{"compound": "cadmium mercury sulfide CdHgS2", "space_group": "P4/mmm, no. 123", "method": "r2SCAN+rVV10", "volume of the conventional unit cell (4 atoms) [Å³]": 82.06}
{"compound": "Cu3Ni(OH)6Br2", "space_group": "R-3m, no. 166", "method": "r2SCAN+U", "unit cell volume (hexagonal axes, Z = 3) [Å³]": 590.8}